Computed values

We ran DFT-HSE06 on HoBiBr₆ (space group C2, monoclinic) (remark: 4f levels left out) and found that its computed smallest direct band-gap energy Eg,dir is 4.43 eV.
We ran DFT-r2SCAN on WIr₂Zn₂ (space group Cmmm, orthorhombic) (remark: elastically unstable) and found that its C44 is -55.0 GPa, its C55 is 93.9 GPa and its C66 is 109 GPa.
We ran DFT-r2SCAN on Sc2InB2 (space group Cmmm) and found that its average imaginary part of the interband relative permittivity (800–2500 nm) is 21.
When Cs₂EuH₄ (space group I4/mmm, tetragonal) is calculated with r2SCAN+rVV10 shifted to the HSE06 gap, the computed absorption onset energy minus bandgap is 0.00 eV, the absorption threshold for vertical transitions at α = 10 μm⁻¹ is 2.15 eV, the coefficient of direct absorption for 589 nm light is 8.8 per μm and the ideal solar cell efficiency η (thickness L = 0.5 μm, direct absorption) is 21.5 %.
When Re₃Ti/a-Al₂O₃ is calculated with DFT-r2SCAN (remark: a learned potential made the glass; this method failed a lab check: effective work function on HfO₂), the effective metal work function is 3.910 eV.
When Mn₂Pd₈S (space group Immm, orthorhombic) is calculated with DFT-r2SCAN, the free-carrier plasma frequency is 2.74 eV, the root-mean-square Fermi velocity is 3.51 ×10⁵ m/s, the ρ·λ is 25.0 ×10⁻¹⁶ Ω m², the minimum unscreened plasma frequency is 1.87 eV, the ωp,max is 3.11 eV and the ρλ along the most favorable axis is 20.0 ×10⁻¹⁶ Ω m².
When W₄Mo₃ (space group I4/mmm, tetragonal) is calculated with DFT-r2SCAN, the tungsten 5d density of states at the Fermi energy per eV per tungsten atom is 0.40 and the molybdenum 4d density of states at the Fermi energy per eV per molybdenum atom is 0.46.
When Cs₃Hg₂F₉ (space group P3̄m1, trigonal) is calculated with DFT-r2SCAN, the E(VB) − E(VB−1) in the spin channel of the valence-band maximum is 0.00 eV.
We ran DFT-r2SCAN on a Cd dopant on a Cu site (next to 6 Hf and 3 Zn) in HfCuZn (space group P31m, trigonal) (site fraction 1/9) and found that its ΔE_sub is 1.13 eV.
When V₅Ni (space group P6₃/mmc, hexagonal) (+3.6% shear deformation between [11̄00] and [0001]) is calculated with DFT-r2SCAN, the electronic DOS in a window of about ±0.4 eV centered on the Fermi energy is 1.130 states/eV per atom, the strain energy is 3.774 meV atom⁻¹ and the shear stress is 2.585 GPa.
When the In self-interstitial in In₂TiO₅ (space group Pnma, orthorhombic) is calculated with r2SCAN with HSE06 band edges (remark: further charges may be stable), the charge-state transition level (3+/+) referenced to the VBM is 3.50 eV.
When BaGeB₂S₆ (space group P1, triclinic) is calculated with DFT-r2SCAN (remark: signs depend on the cell's orientation), the linear electro-optic coefficient r32 is 1.14 pm/V, the linear electro-optic coefficient r13 is -1.13 pm/V, the linear electro-optic coefficient r43 is 0.91 pm/V, the linear electro-optic coefficient r21 is -0.79 pm/V, the linear electro-optic coefficient r33 is -0.78 pm/V and the linear electro-optic coefficient r51 is -0.67 pm/V.
When Ta4Mo5 (space group P-3m1) is calculated with EAM (force field), the c44 is 87.81 GPa, the Poisson's ratio (Voigt–Reuss–Hill average) is 0.319, the longitudinal acoustic velocity (polycrystalline average) is 5.114 km s⁻¹, the vt (polycrystal) is 2.635 km s⁻¹ and the Debye temperature derived from elastic moduli is 344.4 K.
When C₁₄H₁₁NO₂S (space group P1̄, triclinic) is calculated with r2SCAN + SOC, the electronic band gap at the r2SCAN+SOC level is 3.86 eV.
We ran DFT-PBEsol on LiTmSe2 (space group R-3m) and found that its crystal density is 6.363 g/cm3, its mean NN distance is 2.785 Å, its cell length a is 3.997 Å, its c-axis length is 18.89 Å and its average nearest-neighbor distance at the 6-coordinate Li site is 2.777 Å.
We ran MS0 on In3GaTeSeS2 (space group Pm) (2 + 2 superlattice) (remark: doubtful: it includes the strain energy of another functional's geometry) and found that its formation energy from the elements is -0.42 eV atom⁻¹.
We ran DFT-r2SCAN on Pb₂GdSbO₆ (space group C2/m, monoclinic) and found that its Nv at 300 K is 9.7e+19 cm⁻³, its E(VB) − E(VB−1) in the spin channel of the valence-band maximum is 0.21 eV and its splitting between the highest spin-up and highest spin-down valence states is 0.00 eV.
When the (010) surface of ZrVO4 (space group C2/m) (ending in ZrVO4 over ZrVO4, from the bulk band edges) is calculated with r2SCAN+U, the E_vac − E_CBM is 4.02 eV.
We ran DFT-HSE06 on a Mg-on-Ga antisite defect in MgGa₂SiN₄ (space group I4̄2m, tetragonal) (remark: further charges may be stable) and found that its acceptor ionization energy (0/-) is 0.51 eV and its charge-state transition level (0/-) under the CBM is 3.68 eV.
When Ti₂CrFeIr₂Al₂ (space group P4̄m2, tetragonal) is calculated with DFT-r2SCAN, the relative change in magnetic moment per unit volumetric strain, (dM/M)/(dV/V) is 1.91 and the bulk modulus (K) is 184 GPa.
When a Nb dopant on a W site in double perovskite Ca₂MnWO₆ (site fraction 1/4) is calculated with DFT-HSE06 (remark: not the ground state), the computed E_gap (HOMO-LUMO) is 1.695 eV, the cell spin magnetic moment is 19 μB and the largest local magnetic moment (spin contribution) is 4.381 μB.
We ran r2SCAN+U on CrOF (space group P21/m) and found that its electron effective mass m* is 15.00 m0.
When SrFe₂As₂ (space group I4/mmm, tetragonal) is calculated with DFT-r2SCAN, the net magnetic moment μ is 0.00 μB/atom.
When Li₄ZnFeO₆ (space group C2, monoclinic) is calculated with r2SCAN+U, the mh at 18° to [001] is 5.1 m0, the effective mass of holes in the b direction is 10 m0 and the hole effective mass at 18° from the a* axis is 17 m0.